r²SCAN gives PuRhHg (space group Cmcm) a real part of the dielectric constant at a wavelength of 633 nm of -0.93 and an imaginary relative permittivity (2nk) at 633 nm of 21. HSE06 predicts that a random alloy of AgIn0.733Sc0.267O2 (space group R-3m) has a bandgap calculated with spin–orbit coupling (SOC) of 2.14 eV and a calculated bowing parameter b of the energy gap of 0.11 eV.